LiAu3 [Pm-3m] by WC -> unit cell volume 64.05 Å³, number of atoms in the cell 4
Zr2CB [Pmma] by rSCAN -> volume of the conventional unit cell (Z = 2) 110.6 Å³
Sr3Au2Fe2O5Se2 [I4/mmm] by PET-OMat-S (machine-learned potential) -> cell volume 466.1 Å³, number of formula units Z 2, volume per atom 16.65 Å³
LaIn3Si2 [P6/mmm] by PET-OMAD-S (machine-learned potential) -> unit-cell volume 142.0 Å³, number of formula units Z 1, volume per atom 23.67 Å³
Ir3Ga2Al [P4/mmm] by r2SCAN+SOC -> volume of the conventional unit cell (6 atoms) 82.27 Å³, volume per atom 13.71 Å³
GaI [Cmcm] by rev-vdW-DF2 -> volume of the conventional unit cell (8 atoms) 258.0 Å³
phi-AgIn2 by GGA-PBEsol -> volume of the unit cell 261.3 Å³, number of atoms in the cell 12
PtAg3 [Pm-3m] by PET-MAD-S 1.6 (machine-learned potential) -> unit cell volume 66.82 Å³, number of formula units Z 1